Crystal; Space group; Functional; Volume [Å³ per atom]
W23MnN48; C222; r²SCAN; 20.5